Simulation summary

* tetragonal YAu₂Si₂ (space group I4/mmm): LDA mean surface energy of the equilibrium shape 1.19 J/m², share of the equilibrium shape on its main form of face 50 %, flatness of the equilibrium shape 1.208, elongation of the equilibrium shape 1, sphericity of the equilibrium shape 0.94, formation energy of a 5 nm particle -0.496 eV per atom
* Cs2S2 (space group Pbam): r²SCAN+rVV10 mean surface energy of the equilibrium shape 0.29 J/m², share of the equilibrium shape on its main form of face 38 %, flatness of the equilibrium shape 1.09, elongation of the equilibrium shape 1.11, sphericity of the equilibrium shape 0.92, formation energy of a 5 nm particle -1.080 eV per atom
* VWSe4 (space group Pmmn): r²SCAN+rVV10 mean surface energy of the equilibrium shape 0.43 J/m², share of the equilibrium shape on its main form of face 67 %, flatness of the equilibrium shape 4.34, elongation of the equilibrium shape 1.03, sphericity of the equilibrium shape 0.66, formation energy of a 5 nm particle -0.600 eV per atom
* tetragonal ScHfSb (space group I4/mmm): r2SCAN mean surface energy of the equilibrium shape 1.17 J/m², share of the equilibrium shape on its main form of face 43 %, flatness of the equilibrium shape 1.42, elongation of the equilibrium shape 1, sphericity of the equilibrium shape 0.90, formation energy of a 5 nm particle -0.520 eV per atom
* monoclinic Li₂Mn₅F₁₂ (space group P2₁/c): r²SCAN+U mean surface energy of the equilibrium shape 0.56 J/m², share of the equilibrium shape on its main form of face 21 %, flatness of the equilibrium shape 1.13, elongation of the equilibrium shape 1.013, sphericity of the equilibrium shape 0.93, formation energy of a 5 nm particle -2.927 eV per atom
* monoclinic MgScGaO₄ (space group P2/m): r2SCAN mean surface energy of the equilibrium shape 0.81 J/m², share of the equilibrium shape on its main form of face 52 %, flatness of the equilibrium shape 1.99, elongation of the equilibrium shape 1.05, sphericity of the equilibrium shape 0.78, formation energy of a 5 nm particle -2.885 eV per atom